Calculated properties

crystal & space group & method & remark & result \\
\hline
K2ThS3 & C2/m & r2SCAN+rVV10 & - & E$_{f}$ -1.99 eV per atom \\
monoclinic HgMnSSe & Cm & HSE06 & - & maximum spin magnetic moment on a single atom 4.526 μB \\
monoclinic BaAg$_{2}$SiTe$_{2}$Se$_{2}$ & C2 & r2SCAN+rVV10 & - & average on-site force constant of Ag 45 N/m; average on-site force constant of Ba 52 N/m; average on-site force constant of Si 214 N/m; average on-site force constant of Te 105 N/m; average on-site force constant of Se 109 N/m \\
cubic HfRu(110) contact on cubic BAs(110) & - & r2SCAN+rVV10 with HSE06 band edges & this method failed a lab check: a barrier's change between two metals on one substrate & electron injection barrier 0.881 eV; hole injection barrier 0.873 eV \\